Computed values

We ran WC on CaAg6Sb2 (P4/mmm) and found that its ΔH_f is -0.17 eV/atom.